Computed values

Compound & Space group & Functional & Remark & Result \\
\hline
TiV5C4 & P4/m & DFT (PBEsol) & - & conventional cell volume (10 atoms) 92.46 Å³ \\
Ge2SiN4 & Pm & DFT (PBE) & - & conventional cell volume 170.8 Å³; number of atoms in the cell 14; volume per atom 12.20 Å³ \\
TiMo3W2PtAl & Pm & EAM (force field) & - & conventional cell volume (Z = 1) 132.4 Å³ \\
CsCl-type KI & - & DFT (LDA) & - & conventional cell volume 70.33 Å³; number of atoms in the cell 2; volume per atom 35.17 Å³ \\
Li3AcAs2 & C2/m & r2SCAN+D3(BJ)-ATM & - & conventional cell volume (Z = 2) 242.0 Å³ \\
TlAg47S24 & Pm & r2SCANh & - & conventional cell volume (Z = 1) 1486 Å³; volume per atom 20.64 Å³ \\
SrCdIn & C2/m & r2SCAN+SOC & - & conventional cell volume 350.8 Å³; number of atoms in the cell 12; volume per atom 29.23 Å³ \\
InGaS3 & R3c & DFT (PBE) & - & conventional cell volume (hexagonal axes, 30 atoms) 623.6 Å³; volume per atom 20.79 Å³ \\
Ba2Y3Si2O8F5 & Pba2 & DFT (r2SCAN) & - & conventional cell volume (Z = 2) 572.0 Å³ \\
RhCu8 & I4/mmm & DFT (PBEsol) & - & conventional cell volume (Z = 2) 209.1 Å³; volume per atom 11.62 Å³ \\
LiNi4Sb12 & Im-3 & r2SCAN+rVV10 & - & conventional cell volume (34 atoms) 776.6 Å³ \\
CdYCu & P-62m & PET-MAD-S 1.6 (machine-learned potential) & - & conventional cell volume (Z = 3) 186.0 Å³; volume per atom 20.67 Å³ \\
Zr3VO & Pm-3m & DFT (r2SCAN) & - & conventional cell volume (5 atoms) 88.15 Å³ \\
TiAl31Bi16Sb16 & C2 & r2SCAN+rVV10 & - & conventional cell volume (128 atoms) 3910 Å³; volume per atom 30.55 Å³ \\
KSrSb & P4/nmm & rVV10 & - & conventional cell volume 261.1 Å³; number of atoms in the cell 6 \\
ordered Ba3Al0.5Ga0.5O5 & I-42m & MACE-MPA-0 (machine-learned potential) & - & conventional cell volume 644.9 Å³; number of atoms in the cell 36; volume per atom 17.91 Å³ \\
BaLaNbO5 & P4/nmm & r2SCAN+rVV10 & - & conventional cell volume (16 atoms) 308.8 Å³ \\
RuInO4 & P21/c & DFT (r2SCAN) & - & conventional cell volume (12 atoms) 141.9 Å³; volume per atom 11.82 Å³ \\
U2Pt2Sn & P4/mbm & DFT (r2SCAN) & - & conventional cell volume 226.4 Å³; number of atoms in the cell 10; volume per atom 22.64 Å³ \\
La4SnGe3 & Cm & HSE12s & - & conventional cell volume 453.1 Å³; number of formula units Z 2 \\
ordered Zn0.5Hg0.5Se0.5Te0.5 & P3m1 & PET-OMat-S (machine-learned potential) & - & conventional cell volume (4 atoms) 120.5 Å³ \\
Hg5S4Se & R3m & MACE-MPA-0 (machine-learned potential) & - & conventional cell volume (hexagonal axes) 836.6 Å³; number of formula units Z 3; volume per atom 27.89 Å³ \\
Pd3Ni3Cd2N2 & P4mm & MACE-MPA-0 (machine-learned potential) & doubtful: it relaxed to a cell whose proportions differ from the given one's by over 8% & conventional cell volume 133.7 Å³; number of atoms in the cell 10; volume per atom 13.37 Å³ \\
CuHgCdInS4 & I-4 & r2SCAN+rVV10 & - & conventional cell volume 368.5 Å³; number of formula units Z 2 \\